DFT (r2SCAN) gives Nb3AlO6 (P63/mcm, hexagonal) a volume of 10.9 Å³/atom.

r2SCAN+rVV10 predicts that zirconium trisulphide (P21/m, monoclinic) (at 300 kelvin) has a median speed (heat carriers along the best direction) of 2.9 km/s and a median lifetime (heat carriers along the best direction) of 19 ps.

DFT (r2SCAN) predicts that NbIr6Zn5 (Cmmm) has an energy of formation of -0.35 eV/atom.

DFT (r2SCAN) predicts that BaLi4 (P63/mmc, hexagonal) has a superconducting temperature at other mu star (0.10) of 0.00 K and a superconducting temperature at other mu star (0.16) of 0.00 K.

DFT (r2SCAN) predicts that AlNi5Sb (P4/mmm, tetragonal) has a mean Bader charge (Ni) of -0.45 e, a mean Bader charge (Al) of 2.05 e and a mean Bader charge (Sb) of 0.20 e.

r2SCAN+rVV10 gives VSI (P21/m, monoclinic) a density of 4.54 g/cm³, an energy above competing phases of 32 meV/atom and a cohesive energy of 4.13 eV/atom.

DFT (r2SCAN) predicts that CuPd2La2 (C2/m, monoclinic) has a field gradient Vzz (Cu) of 6.15 ×10²¹ V/m², a field gradient's asymmetry (Cu) of 0.10, a quadrupole coupling size (Cu) of 32.7 MHz and a highest NQR line (Cu) of 16.4 MHz.

DFT (r2SCAN) predicts that WInO4F (C2/m, monoclinic) has a hole mass (along b) of 3.4 m_e, a hole mass (normal to the ab plane) of 6.6 m_e and a hole mass (along a) of 8.4 m_e.

r2SCAN with HSE06 band edges predicts that the point defect H_i in iron trialuminide (P42/mnm, tetragonal) (at the allowed chemical potentials that minimize its formation energy) has a formation energy with Fermi level in mid gap of 0.70 eV.

DFT (r2SCAN) gives Rb3YB2O6 (P-3m1, trigonal) a field gradient Vzz (O) of -6.84 ×10²¹ V/m², a field gradient's asymmetry (O) of 0.62, a quadrupole coupling size (O) of 4.23 MHz and a highest NQR line (O) of 1.19 MHz.

r2SCAN+rVV10 predicts that Ac2PmTl3S6 (C2/m, monoclinic) has a distance to the next valence band of 0.98 eV.

DFT (r2SCAN) gives RhPTe (P21/c, monoclinic) a calculated band gap of 0.16 eV.